Calculated properties

## Ta₂BAs (No. 194)
DFT (PBE) results
net magnetic moment per formula unit: 0.00 μB

## Cu₃Mg (No. 59)
DFT (r2SCAN) results
magnetic moment: 0.00 μB per formula unit

## LuWO4 (P2/c)
r2SCAN+U results
net magnetic moment: 0.00 μB/formula unit

## L21 SnCo₂V
DFT (LDA) results
magnetic moment: 2.20 μB/formula unit

## MnCs₂I₆ (No. 225)
MS1 results
total spin moment: 3.00 μB/formula unit

## rubidium zinc phosphate (No. 4)
DFT (r2SCAN) results
net moment: 0.00 μB/formula unit

## Ti₃HgS₄ (No. 3)
DFT (r2SCAN) results
magnetic moment per formula unit: 0.3 μB

## Cr₂TiZrGe₂ (No. 31)
DFT (r2SCAN) results
magnetic moment per formula unit: 0.00 μB

## cubic scandium trihydride
DFT (r2SCAN) results
net magnetic moment: 0.00 μB per formula unit

## BaRaO₂ (No. 166)
DFT (r2SCAN) results
net moment: 0.00 μB per formula unit

## Ir₂VSc (No. 139)
DFT (PBE) results
net magnetic moment: 0.00 μB per formula unit

## NH₂S₃Cl₄ (No. 1)
r2SCAN+D4 results
total magnetic moment per formula unit: 0.00 μB

## Zn₄Cd₃HgMg₄As₈ (No. 80)
DFT (r2SCAN) results
total spin moment: 0.00 μB per formula unit

## PdRhCa₆ (No. 12)
r2SCAN+rVV10 results
total spin moment: 0.17 μB per formula unit

## CoAu₂GeS₄ (No. 31)
DFT (PBEsol) results
remark: not the ground state
total magnetic moment per formula unit: 1.71 μB

## BaYInTe3 (Imm2)
DFT (PBE) results
magnetic moment: 0.00 μB per formula unit

## Co₂Sc₃Si₂ (No. 57)
DFT (r2SCAN) results
total spin moment per formula unit: 0.33 μB

## ZrTi2O6 (Pnma)
r2SCAN+U results
total spin moment: 0.00 μB per formula unit

## Ga3O3(PO4) (R3m)
DFT (PBE) results
net moment: 0.00 μB/formula unit

## VCaO₃ (No. 63)
DFT (PBEsol) results
remark: another spin order may be lower
magnetic moment: 1.0 μB/formula unit

## chalcopyrite InAuTe₂
r2SCAN+rVV10 results
net moment per formula unit: 0.00 μB

## VHfSi₄C₆ (No. 8)
hybrid DFT (HSE06) results
remark: another spin order may be lower
total spin moment: 1.00 μB/formula unit

## Nb₂MgN₄ (No. 227)
DFT (r2SCAN) results
magnetic moment per formula unit: 0.00 μB

## Co5Pt4 (I4/mmm)
DFT (PBEsol) results
total spin moment per formula unit: 10.41 μB